Computed values

crystal  space group  functional  result
WTa  Ama2  PET-OMat-S (machine-learned potential)  cell volume (Z = 8) 279.8 Å³
YMn2IrPd2  Pmmm  r2SCAN  unit cell volume 193.9 Å³; number of formula units Z 2
Sr3LaSe4  Cmmm  r2SCAN  unit cell volume 480.2 Å³; number of formula units Z 2
Ca2Mg2AsSe2Cl  Imm2  HSE06  unit-cell volume (Z = 2) 379.0 Å³; volume per atom 23.68 Å³